DFT results

MgZn3O4 (P-43m) was studied in r²SCAN, where its cell volume V equals 94.56 Å³ and its number of formula units Z equals 1.

Within GGA-PBEsol, Sn3Cd2HgTe6 (P3m1, No. 156) is found to have a cell volume V of 462.8 Å³ and a number of formula units Z of 1.

InGa5N3Sb3 (Cm, No. 8) was studied in DFT-LDA, where its cell volume V equals 464.1 Å³ and its number of atoms in the cell equals 24.

IrPdIn2 (Fm-3m, No. 225) was studied in r²SCAN, where its cell volume V (16 atoms) equals 274.1 Å³.